DFT results

crystal & symmetry & case & functional & result & measured \\
\hline
P-doped CdTe (10^17 cm⁻³) grown at 700 °C with an anion share of 0.1 & - & - & VASP (PBEsol) & log10 of the hole concentration in cm⁻³ 16.96; acceptor transition level relative to the VBM 0.0498 eV; base-10 logarithm of the compensating charge per cubic centimeter 15.34; chemical potential excess over saturation -0.565 eV & - \\
CdCl$_{2}$ & R-3m & nanosheet, 4L & PET-OMat-S+D3(BJ) (machine-learned potential) & cleaving energy 0.20 J/m2 & - \\
InP & - & at 1.5 GPa & PBEsol & hole effective mass (harmonic mean over directions) 0.127 m₀ & InP (sphalerite, F-43m) at ambient pressure: hole mass 0.4 m_e \\
Ag3TeI & Pc & - & r²SCAN with spin-orbit coupling & uniaxial spin fraction at the CB edge (r2SCAN) 65 %; r²SCAN spin-splitting energy ΔE at the CBM 25 meV; VBM spin splitting (r2SCAN) 51 meV; r2SCAN Rashba coefficient α$_{R}$ at the CBM 0.40 eV Å; valley splitting Δ$_{v}$ of the valence band edge at the r²SCAN level 0.000 meV & - \\
CaIn2O4 & Fd-3m & - & HSE06 & average volume per atom 14.2 Å3/atom & - \\
hexagonal Na$_{3}$Sb & - & (0001) plane strained biaxially by +2%, remaining dimensions unchanged & r2SCAN & hole effective mass (harmonic mean over directions) 0.341 m₀; E(ε) − E(0) 3.633 meV per atom; average in-plane normal stress (+ tensile, − compressive) 1.055 GPa & - \\
La5YO9 & Cm & P substituting for O (site 1 of 9), 1 in 18 & SevenNet-0+D3(BJ) (machine-learned potential) & energy of substitution 5.60 eV & - \\
LaCo$_{2}$Ir$_{3}$ & P6/mmm & - & PBE & site magnetic moment (max.) 1.35 μ_B; saturation magnetization 0.00 T; spin polarization ratio at the Fermi energy (absolute value) 0.0 %; min(E$_{non}$-FM) − E$_{FM}$ -31 meV per magnetic atom & - \\
BaAl$_{2}$TeI$_{6}$ & P1 & - & r²SCAN+rVV10 & average volume per atom 41.8 Å3/atom & - \\
LiCa$_{2}$AgP$_{2}$ & Pnma & - & r2SCAN & average volume per atom 20.1 Å3/atom & - \\
VZr$_{2}$CN$_{2}$ & P3m1 & - & PBE & N(E) within ~0.2 eV of E$_{F}$ 0.419 states/eV per atom & - \\
Ge$_{2}$In$_{2}$Te$_{5}$ & P-3m1 & - & LDA & calculated energy gap 0.00 eV & - \\